DFT results

Within PBEsol, at 300 K with vibrations, Ca3LuPd4 (space group Im-3m) is found to have an atomic volume at 300 K with phonon contributions (PBEsol) of 20.66 Å3/atom. Fe2Hf5O13 (iron hafnium oxide) (space group P2/m, monoclinic) was studied in DFT (PBE), where its energy relative to competing phases equals 33 meV atom⁻¹.